r²SCAN with HSE06 band edges run on TiRu in contact with c-BN(110) (remark: this method failed its lab check) finished: electron barrier = 2.98 eV, hole barrier = 2.80 eV